Computed values

When rhombohedral Cr5O12 (R-3) (temperature: 300) is calculated with r2SCAN+U, the Γ_4ph/Γ_total of heat-carrying phonons at 300 K (r2SCAN+U, BTE) is 30.0 % and the thermal-conductivity-weighted median phonon mean free path Λ50 at 300 K (Boltzmann transport, r2SCAN with Hubbard U) is 1.3 nm.